Calculated properties

Task: estimate the r²SCAN result for TbFe₂B₂ (I4/mmm).
Answer: maximum atomic-sphere spin moment excluding 4f moments 1.63 Bohr magnetons